First-principles data

AuGaTeSe in Cc
functional: r2SCAN+rVV10
total spin moment: 0.00 μB per formula unit